tetragonal BaRhPdSi2 (No. 119); DFT-r2SCAN; mean Bader charge on barium atoms 1.29 e; mean Bader charge on rhodium atoms -0.96 e; mean Bader charge on palladium atoms -0.82 e; mean Bader charge on silicon atoms 0.24 e
stannite Cu2CdSiTe4 (No. 121), (0 0 1) face; DFT-r2SCAN; valence band maximum below the vacuum level 4.79 eV
tetragonal ordered Zn0.5Cd0.5S0.5Te0.25Se0.25 (No. 123); DFT-r2SCAN; calculated band gap 0.00 eV
rhombohedral Na3SmBr6 (No. 148), T/K = 300; r2SCAN+rVV10; ω at 50% κph accumulation (100 nm grains) 28 1/cm; ω at 90% κph accumulation (100 nm grains) 67 1/cm
chalcopyrite ZnGeSb2; r2SCAN+SOC (remark: The undoped crystal's own electrons and holes change the coefficient by 10 μV/K or more up to 10¹⁸ per cm³ at 300 K, up to 10¹⁹ at 600 K and up to 10²⁰ at 900 K, and the second set's often at heavier doping and lower temperature too. Those values, of which some even have their sign reversed, hang on the gap, and on giving electrons and holes the same relaxation time. r2SCAN usually makes a gap too narrow. HSE06 gives these bands a gap of 0.47 eV); intrinsic a-axis thermopower at 300 K -132 μV K⁻¹; intrinsic a-axis thermopower at 600 K -110 μV K⁻¹; intrinsic a-axis thermopower at 900 K -101 μV K⁻¹; intrinsic c-axis thermopower at 300 K -116 μV K⁻¹; intrinsic c-axis thermopower at 600 K -105 μV K⁻¹; intrinsic c-axis thermopower at 900 K -96 μV K⁻¹
melt-quenched amorphous Zr0.75Al0.13Si0.12O1.935; r2SCAN with HSE06's shift (remark: a learned potential made the glass); calculated E_Tauc 5.190 eV; index of refraction at 633 nm 2.079
cubic TiCoPtGa (No. 216); DFT-r2SCAN; wavelength of the reflectance dip 460 nm; R_min at the reflectivity dip 48 %
monoclinic ordered Cs0.5Rb0.5InO (No. 8); DFT-PBEsol; transverse elastic wave velocity in the polycrystal 1.635 km s⁻¹; ΘD (elastic) 183.3 K
tetragonal TiVMnCo (No. 99); DFT-r2SCAN; minimum vanadium–manganese bond distance d_min 2.46 Å; minimum vanadium–cobalt bond distance d_min 2.53 Å; minimum titanium–cobalt bond distance d_min 2.56 Å
K2Na2US4 (C2/m); r2SCAN+rVV10; calculated smallest direct gap 1.04 eV; calculated electronic band gap Eg with SOC included 0.83 eV
orthorhombic CaRhGe2 (No. 71); DFT-r2SCAN; interband ε2 at 0.5 eV 67; interband ε2 at 0.75 eV 42; interband ε2 at 1 eV 33; interband ε2 at 1.25 eV 25; interband ε2 at 1.5 eV 22; interband ε2 at 2 eV 13
orthorhombic CaLaGa3 (No. 63); DFT-r2SCAN; gallium 4p occupation number per atom 2.5; band center ε_4p − EF of occupied Ga states -1.97 eV
HfPt3 on top of AlGaN2 (000-1); DFT-r2SCAN; interfacial energy per unit area (γ_int) 2.06 J m-2
orthorhombic K2LiAgCl4 (No. 74); DFT-HSE06; calculated smallest direct gap 4.78 eV; calculated electronic band gap Eg with SOC included 4.62 eV
Ca2FeRhO6 (P-1); r2SCAN+U; elastic constant C44 66.2 GPa; elastic constant C55 76.5 GPa; elastic constant C66 73.6 GPa; elastic constant C14 2.0 GPa; elastic constant C15 13.2 GPa; elastic constant C16 -14.5 GPa
NaLiZnTe2 (P3m1); CAM-B3LYP; calculated band gap 4.28 eV
orthorhombic Fe3B (Pnma), Fe 2p core level, reference: LaFePO, in space group 129; DFT-r2SCAN; binding energy EB (EF = 0) 707.49 eV; shift in binding energy 0.69 eV; core-level shift excluding final-state screening 0.52 eV; final-state part of the XPS binding energy shift 0.17 eV
tetragonal NdBi2O4I (No. 123), Zr-for-Nd substitution, under the most favorable growth conditions for the defect; r2SCAN with HSE06 band edges (remark: further charges may be stable); formation energy in the +1 charge state with the Fermi level at the valence band maximum -1.09 eV; formation energy in the 0 charge state with the Fermi level at the valence band maximum 0.94 eV
tetragonal V2Ru3Be (No. 123), (1 0 3) face; DFT-r2SCAN; γ_surf 2.89 J m-2
orthorhombic CaCuScS3 (No. 63); DFT-r2SCAN (remark: elastically unstable); elastic constant C44 -5.2 GPa; elastic constant C55 41.5 GPa; elastic constant C66 48.7 GPa
hexagonal ScOsGe (No. 189), (10-10) face, 18.0 Å thin film; DFT-PBEsol; vacuum work function 4.10 eV
monoclinic Ti6NiPt5 (No. 12); DFT-r2SCAN; bare plasma frequency ωpl 4.43 eV; root mean square (RMS) electron velocity on the Fermi surface 4.20 ×10⁵ m/s; ρλ 11.3 ×10⁻¹⁶ Ω m²; smallest principal plasma frequency 3.88 eV; highest plasma frequency ωp in any direction 4.99 eV; product of bulk resistivity and mean free path (ρ0λ) along the optimal axis 9.42 ×10⁻¹⁶ Ω m²
CrNbO4 (C2/m); r2SCAN+U; me* (DOS) 2.3 m_e; NC (300 K) 8.6e+19 cm^-3; energy offset of the next same-spin conduction band 0.03 eV; hole mass 1.6 m_e; mh* (DOS) 2.3 m_e; Nv at 300 K 8.9e+19 cm^-3
W3Zr deposited on a-Al2O3; r2SCAN with HSE06 band edges (remark: a learned potential made the glass; doubtful); hole Schottky barrier 4.49 eV